Computed values

SrBa4Te5 (I4/mmm, No. 139)
functional: r2SCAN+rVV10
cell volume V: 840.6 Å³
number of formula units Z: 2

NiIrZrLi (F-43m, No. 216)
functional: SevenNet-l3i5 (machine-learned potential)
unit cell volume: 237.5 Å³
number of atoms in the cell: 16

Be2GeSiAs4 (Ama2, No. 40)
functional: PET-OMAD-S (machine-learned potential)
volume of the unit cell: 614.1 Å³
number of formula units Z: 4
volume per atom: 19.19 Å³

CoNi4Cu3 (Cmmm)
functional: GGA-PBEsol
volume of the conventional unit cell: 171.7 Å³
number of formula units Z: 2

MoWTi2C4 (C2/m, No. 12)
functional: GGA-PBEsol
volume of the conventional unit cell: 159.8 Å³
number of formula units Z: 2
volume per atom: 9.985 Å³

Bi4S3Se3 (C2/m, No. 12)
functional: PBE+D3(BJ)
cell volume V: 537.4 Å³
number of formula units Z: 2

Ti2B (R-3m, No. 166)
functional: HSE06
volume of the unit cell (hexagonal axes, 9 atoms): 126.3 Å³

Al3Ag (Pmmn, No. 59)
functional: r²SCAN
cell volume V (8 atoms): 129.2 Å³

FeAlSb2O8 (P2/m)
functional: HSE06
unit cell volume: 127.1 Å³
number of formula units Z: 1

BiYCaSe4 (Pnma, No. 62)
functional: HSE06
volume of the unit cell: 773.1 Å³
number of atoms in the cell: 28

Sc4CSeS2 (Cmmm, No. 65)
functional: PET-MAD-S 1.6 (machine-learned potential)
cell volume V: 273.7 Å³
number of atoms in the cell: 16

FrBiF6 (R-3)
functional: r2SCAN+SOC
unit-cell volume (hexagonal axes, 24 atoms): 470.5 Å³
volume per atom: 19.60 Å³